DFT results

Within HSE06, ordered Mg0.5Zn0.5KHF2 (I4/mmm) is found to have a formation energy of -2.13 eV/atom. Within r2SCAN, Hf3Sc (Imm2) is found to have a formation energy of 0.00 eV/atom. Within r2SCAN, Cr3PtN (P-4m2) is found to have a formation energy of -0.52 eV/atom. When AlPd (phase not stated) is measured, the formation enthalpy is -180 kJ/mol. Within PBEsol, FeSi-type AlPd is found to have a formation energy of -0.94 eV/atom.